With r²SCAN with HSE06 band edges, we obtain for a V_Ba center in Ba6Sc2Al4O15 (P2/c, monoclinic) (at (0.03, 0.25, 0.59), Wyckoff 4g, synthesis conditions most conducive to this defect) (remark: further charges may be stable) an E_form (EF at midgap) of 0.88 eV. With r2SCAN, we obtain for TaCoNi4 (F-43m) a magnetization of 0.35 T and a spin polarization ratio at the Fermi level of -14 %. Calculations on electron transport in CsGeTaS5 (P-1, triclinic) with HSE06 with spin–orbit coupling yield a maximum S²σ/τ at 300 K of 9.8 ×10¹⁰ W/(m K² s), a maximum S²σ/τ at 600 K of 20 ×10¹⁰ W/(m K² s) and a maximum S²σ/τ at 900 K of 27 ×10¹⁰ W/(m K² s). Calculations on PtSSe (R-3m) with optB88-vdW yield a calculated direct band gap of 0.734 eV.